DFT results

We ran the bands' velocities (r2SCAN, with PBEsol's spin-orbit correction) on Hf2GaSb3 (P-4m2) and found that its ħω_p (r2SCAN, incl. any SOC correction) is 3.91 eV. We ran r2SCAN meta-GGA on Zr2Ni2Sn (100) (P42/mnm) (14.0 Å thin film) and found that its surface formation energy is 2.0 J/m^2.